{"formula": "SrCrSnAs2", "sg": "#12", "xc": "DFT-r2SCAN", "remark": "the magnetic order is undecided", "magnetic moment [μB/atom]": 0.19}
{"formula": "TiAu3Zn3", "sg": "#148", "case": "(0001)-oriented surface, slab thickness = 12.0 Å", "xc": "DFT-HSE06", "magnetic moment [μB/atom]": 0.16}
{"formula": "SrLa7Al8O24", "sg": "#221", "xc": "DFT-r2SCAN", "magnetic moment [μB/atom]": 0.00}
{"formula": "Re2Al", "sg": "I4/mmm", "xc": "DFT-r2SCAN", "magnetic moment [μB/atom]": 0.00}
{"formula": "Ta3VMn4Co8", "sg": "#221", "case": "+1.5% (111) biaxial strain", "xc": "AM05", "magnetic moment [μB/atom]": 1.44}
{"formula": "La5Ag4Sn", "sg": "#123", "xc": "DFT-r2SCAN", "magnetic moment [μB/atom]": 0.07}
{"formula": "CuInSiS4", "sg": "#82", "xc": "DFT-r2SCAN", "magnetic moment [μB/atom]": 0.00}
{"formula": "Mn2Co3GaS8", "sg": "#166", "xc": "HISS", "remark": "not the ground state", "magnetic moment [μB/atom]": 0.71}
{"formula": "alpha-Bi2O3", "xc": "DFT-r2SCAN", "magnetic moment [μB/atom]": 0.00}
{"formula": "NpPuO6", "sg": "#2", "xc": "r2SCAN+rVV10", "magnetic moment [μB/atom]": 0.00}
{"formula": "Ba2YPaO6", "sg": "Fm-3m", "xc": "DFT-r2SCAN", "magnetic moment [μB/atom]": 0.00}
{"formula": "P2Cl4", "sg": "#2", "xc": "rev-vdW-DF2", "magnetic moment [μB/atom]": 0.00}
{"formula": "NbV2O6", "sg": "#1", "xc": "r2SCAN+U", "magnetic moment [μB/atom]": 0.00}
{"formula": "C10H24Cl3CuN", "sg": "P-1", "xc": "r2SCAN+rVV10", "magnetic moment [μB/atom]": 0.03}
{"formula": "TiWN3", "sg": "Imm2", "xc": "DFT-r2SCAN", "magnetic moment [μB/atom]": 0.00}
{"formula": "GdHBrF", "sg": "R-3m", "xc": "r2SCAN+rVV10", "magnetic moment [μB/atom]": 0.00}